Computed values

Formula & Space group & Theory & Result \\
\hline
Pt-Au-Ga compound PtAuGa$_{4}$ & P4/mmm & r2SCAN & net magnetic moment μ 0.00 μ_B/atom \\
YBi2O4Cl & P4/mmm & PBEsol & lowest zone-center optical phonon frequency (negative if imaginary) 56.76 1/cm; κ$_{l}$,avg (300 K) 7.208 W/mK; lattice contribution to the thermal conductivity normal to the c axis at 300 K 10.19 W/mK; κ$_{l}$,avg (300 K, no isotope scattering) 7.230 W/mK \\